Simulation summary

Task: estimate the r2SCAN result for triclinic ordered SrZr$_{0.75}$Ti$_{0.25}$O$_3$ [P$\bar{1}$, #2].
Answer: electron mass (along b) 0.57 m_e and electron mass (along a) 0.62 m_e

Q: What does r2SCAN give for Na2SrZn2O4 [C2/m]?
A: The electron mass (at 21° from the normal to the ab plane) is 0.32 m_e, the electron mass (at 2° from [10−1]) is 0.47 m_e and the electron mass (along b) is 0.48 m_e.

Q: What does r2SCAN+rVV10 give for C6H20N2S6 [P2/c]?
A: The electron mass (at 16° from the normal to the bc plane) is 1.2 m_e, the electron mass (along b) is 4.6 m_e and the electron mass (at 16° from c) is 5.6 m_e.

Task: estimate the r2SCAN+rVV10 result for monoclinic C$_6$H$_{14}$Cl$_2$Na$_2$O$_9$S$_2$ [C2/c, #15].
Answer: electron mass (along c) 0.74 m_e and electron mass (along b) 2.4 m_e

Q: What does r2SCAN+rVV10 give for monoclinic MgSn$_2$Se$_4$ [C2/m, #12]?
A: The electron mass (along [10−1]) is 0.15 m_e, the electron mass (at 21° from the normal to the ab plane) is 0.29 m_e and the electron mass (along b) is 0.44 m_e.

Task: estimate the r2SCAN+rVV10 result for trigonal RbNaPuBr$_6$ [P$\bar{3}$1c, #163].
Answer: electron mass (in the ab plane) 26 m_e

Task: estimate the r2SCAN+U+rVV10 result for triclinic ordered Rb$_{0.5}$Li$_{0.5}$FeCl$_3$ [P1, #1].
Answer: electron mass (at 3° from [110]) 18 m_e

Q: What does r2SCAN give for Cd2(SO4)(OH)2 [P21/c]?
A: The electron mass (at 15° from the normal to the ab plane) is 0.42 m_e, the electron mass (at 15° from a) is 0.44 m_e and the electron mass (along b) is 0.45 m_e.

Q: What does r2SCAN give for hexagonal perovskite BaLa$_4$Ti$_4$O$_{15}$?
A: The electron mass (in the ab plane) is 1.9 m_e.

Q: What does r2SCAN give for monoclinic TlAcW$_2$O$_8$ [C2/c, #15]?
A: The electron mass (at 9° from the normal to the ab plane) is 1.2 m_e, the electron mass (at 9° from a) is 2.0 m_e and the electron mass (along b) is 2.5 m_e.

Q: What does r2SCAN give for orthorhombic NaNbO$_3$ [Pnma, #62]?
A: The electron mass (along b) is 0.42 m_e, the electron mass (along a) is 0.63 m_e and the electron mass (along c) is 0.65 m_e.

Q: What does r2SCAN give for rhombohedral Ba$_3$Sc$_4$O$_9$ [R$\bar{3}$, #148]?
A: The electron mass (in the ab plane) is 3.0 m_e and the electron mass (along c) is 1.6 m_e.

Task: estimate the r2SCAN+U result for NaLi2MnO4 [Pmn21].
Answer: electron mass (along c) 3.4 m_e, electron mass (along a) 7.7 m_e and electron mass (along b) 9.9 m_e

Q: What does r2SCAN give for monoclinic SrAg$_2$GeSe$_2$S$_2$ [C2, #5]?
A: The electron mass (at 2° from c) is 0.19 m_e, the electron mass (at 2° from the normal to the bc plane) is 0.28 m_e and the electron mass (along b) is 0.42 m_e.

Task: estimate the r2SCAN+rVV10 result for monoclinic Tl$_2$PrNdS$_4$ [P2/m, #10].
Answer: electron mass (along a) 0.66 m_e, electron mass (along b) 0.68 m_e and electron mass (normal to the ab plane) 5.3 m_e

Q: What does r2SCAN+rVV10 give for rhombohedral Y$_3$In$_3$PaSe$_8$ [R$\bar{3}$m, #166]?
A: The electron mass (in the ab plane) is 4.8 m_e and the electron mass (along c) is 3.5 m_e.